Calculated properties

Within DFT (r2SCAN), Li2CaNbF8 in I-4, #82 is found to have a magnetic moment at the Nb site of 0.56 μB.
The carbon self-interstitial in hexagonal Al4SiC4 was studied in r2SCAN with HSE06 band edges (remark: further charges may be stable), where its PL FWHM (300 K, hole capture, initial charge 0) equals 0.49 eV.